Boltzmann equation in r2SCAN+U+rVV10 predicts that MnMgCl4 in #166 (remark: without scattering by spins) has a κ_lat along the lowest-conductivity axis (T = 300 K, BTE, r²SCAN+U) of 0.69 W/(m·K), a ratio of κph along the most conductive direction to that along the least conductive (300 K, Boltzmann equation, r²SCAN+U) of 10.35 and a directionally averaged lattice thermal conductivity κ_lat at 300 K from r2SCAN+U with van der Waals corrections of 4.97 W/(m·K).